Calculated properties

compound & space group & system & method & remark & result \\
\hline
orthorhombic intermetallic Ca$_2$PtCuAl$_4$ & Amm2, orthorhombic & - & r²SCAN & - & real part ε$_1$ of the complex permittivity for 633 nm light -1.5; ε$_2$ at 633 nm 15 \\
a-LaHfAlZrO$_x$N$_y$ (La:Hf:Al:Zr = 29:26:24:21, O:N = 94:6) & - & - & r2SCAN+rVV10 & a learned potential made the glass & Cahill–Pohl κ$_{min}$ at 300 K 0.91 W m-1 K-1; Cahill–Pohl κ$_{min}$ in the high-temperature limit 1.0 W m-1 K-1; compressional wave velocity 5.13 km/s; transverse acoustic velocity 2.64 km/s \\
CuZnRhF6 & P42nm & - & r²SCAN & - & conduction-band density-of-states effective mass 3.2 m0; effective density of states in the conduction band at 300 K 1.4e+20 cm^-3; ΔE to next CB 0.00 eV; hole effective mass 40 m0; m$_{dh}$* 40 m0; effective DOS N$_v$ (T = 300 K) 6.3e+21 cm^-3 \\
orthorhombic intermetallic Nb$_{14}$IrGa & Cmmm, orthorhombic & - & r²SCAN & - & electronic density of states at the Fermi level N(E$_F$) 0.81 per eV per atom \\
tetragonal intermetallic VRhNi$_2$ & P4/mmm, tetragonal & - & GGA-PBEsol & - & average volume per atom 11.7 A^3/atom \\
cubic intermetallic MgHfNiRh & F$\bar{4}$3m, cubic & - & r²SCAN & - & ΔH$_f$ -0.57 eV atom⁻¹ \\
monoclinic Zr$_3$TaO$_3$NS$_4$ & C2/m, monoclinic & - & r²SCAN & - & bulk modulus 183 GPa \\
rhombohedral Cm$_2$SeF$_4$ & R$\bar{3}$m, rhombohedral & - & r²SCAN & - & ΔH$_f$ -3.76 eV atom⁻¹ \\
BaCu & P63/mmc & - & r²SCAN & - & T$_c$ (μ* = 0.10) 0.00 K; T$_c$ (μ* = 0.16) 0.00 K \\
Zn2SnPbSb4 & I-4 & - & PET-OMat-S (machine-learned potential) & - & minimum optical phonon frequency ω$_{min}$ at the Γ point (imaginary modes negative) 40.95 cm^-1 \\
monoclinic Ag$_8$Cd$_4$TiSi$_3$Te$_8$Se$_8$ & C2, monoclinic & - & DD-r2SCANH with spin-orbit coupling & - & calculated energy band gap 1.43 eV \\
cubic intermetallic MnFe$_7$ & Fm$\bar{3}$m, cubic & - & r2SCAN+rVV10 & - & average volume per atom 12.3 A^3/atom \\
monoclinic Ca$_4$TbO(BO$_3$)$_3$ & Cm, monoclinic & - & r²SCAN & signs depend on the cell's orientation & r$_{53}$ 0.81 pm/V; r$_{13}$ 0.73 pm/V; r$_{23}$ -0.66 pm/V; r$_{51}$ 0.42 pm/V \\
rhombohedral ordered In$_{0.2}$Ga$_{0.8}$P$_{0.4}$As$_{0.6}$ & R3m, rhombohedral & (0001) biaxial strain, ε = -2.4% & HSE & - & minimum optical phonon frequency ω$_{min}$ at the Γ point (imaginary modes negative) 43.78 cm^-1 \\
monoclinic Fe$_2$As$_3$Te & Pm, monoclinic & - & r²SCAN & - & N(E$_F$) with SOC 0.23 per eV per atom \\
monoclinic CuAlTeSe & Cc, monoclinic & - & r²SCAN & - & ε$_{inf}$ 7.87; lattice contribution to the static dielectric constant 1.82; optical refractive index 2.81; birefringence δ 0.013; reflectance in the transparent region below the gap 0.225; electronic polarizability 16.2 Å³ per formula unit \\
monoclinic cesium gallium arsenide Cs$_3$GaAs$_2$ & P2$_1$/c, monoclinic & - & r2SCAN+rVV10 & - & VBM-referenced center of mass of the occupied As 4s partial DOS -9.52 eV; As 4p orbital occupancy per atom 4.3; VBM-referenced center of mass of the occupied As 4p partial DOS -1.29 eV \\
AgUS3 & R3c & - & r²SCAN & - & bulk modulus 70 GPa \\
monoclinic intermetallic Nb$_3$WMo & C2/m, monoclinic & - & r²SCAN & - & average Nb Bader charge 0.47 e; average W Bader charge -0.84 e; average Mo Bader charge -0.56 e \\
cubic Ba$_4$Os$_6$O$_{18}$Cl & I23, cubic & - & r²SCAN & - & electronic density of states at the Fermi level N(E$_F$) 0.20 per eV per atom \\
orthorhombic intermetallic Fe$_5$Rh$_6$Zn & Immm, orthorhombic & - & r²SCAN & - & partial DOS of Fe 3d states at E$_F$ per eV and Fe atom 0.94; partial DOS of Rh 4d states at E$_F$ per eV and Rh atom 0.19; partial DOS of Zn 3d states at E$_F$ per eV and Zn atom 0.006 \\
tetragonal silver cadmium aluminum selenide AgCd$_2$AlSe$_4$ & I$\bar{4}$2m, tetragonal & - & r2SCAN+rVV10 & - & average on-site IFC (Ag) 47 N/m; average on-site IFC (Cd) 90 N/m; average on-site IFC (Al) 170 N/m; average on-site IFC (Se) 129 N/m \\
trigonal calcium magnesium arsenide CaMg$_5$As$_4$ & P$\bar{3}$m1, trigonal & - & PET-MAD-S 1.6 (machine-learned potential) & - & ΔH$_f$ -0.95 eV atom⁻¹ \\
(111) antiperovskite Fe$_3$RhN surface & - & outermost layer half a plane of N, subsurface Fe$_3$Rh & r²SCAN & - & half the trace of the surface stress tensor (tensile positive) 2.1 N/m \\
hexagonal intermetallic ScPt$_2$Zn$_3$ & P6/mmm, hexagonal & (0001) biaxial strain, ε = -0.5% & GGA-PBEsol & - & minimum optical phonon frequency ω$_{min}$ at the Γ point (imaginary modes negative) 27.58 cm^-1 \\
cubic bismuth copper sulfide Bi$_5$CuS$_8$ & F$\bar{4}$3m, cubic & - & r2SCAN+rVV10 & - & valence-band separation E$_{v1}$ − E$_{v2}$ 0.15 eV \\
α-CdP$_2$(100) on cubic Cu$_3$VS$_4$(100) & - & - & r2SCAN+rVV10 & - & minimum distance across the interface d$_{min}$ 2.17 Å \\
trigonal SnAs$_4$Se$_7$ & P$\bar{3}$m1, trigonal & holes & HSE06 + SOC & - & absolute Seebeck coefficient S(T = 600 K) at doping level N = 1e+18 cm⁻³ 79 μV K⁻¹; absolute Seebeck coefficient S(T = 600 K) at doping level N = 1e+19 cm⁻³ 376 μV K⁻¹; absolute Seebeck coefficient S(T = 600 K) at doping level N = 1e+20 cm⁻³ 197 μV K⁻¹ \\
monoclinic samarium cobalt scandium oxide Sm$_2$CoScO$_6$ & P2$_1$/c, monoclinic & H interstitial defect & HSE & 4f levels left out & donor level (0/+1) above E$_v$ 2.52 eV; donor level (0/+1) below E$_c$ 1.78 eV \\
CoRhZnGe & F-43m & - & r²SCAN & - & ΔH$_f$ -0.27 eV atom⁻¹ \\
triclinic Mn$_3$Sn(PO$_4$)$_6$ & P1, triclinic & - & r2SCAN+U & - & elastic stiffness constant C$_{11}$ 125 GPa; elastic stiffness constant C$_{12}$ 19.1 GPa; elastic stiffness constant C$_{13}$ 48.1 GPa; elastic stiffness constant C$_{22}$ 131 GPa; elastic stiffness constant C$_{23}$ 52.4 GPa; elastic stiffness constant C$_{33}$ 103 GPa \\
monoclinic RbHSO$_4$ & Pc, monoclinic & O vacancy defect, 2a site (0.5, 0.19, 0.08), most favorable growth conditions for the defect & r2SCAN with HSE06 band edges & further charges may be stable & formation energy with the Fermi level at midgap 0.69 eV \\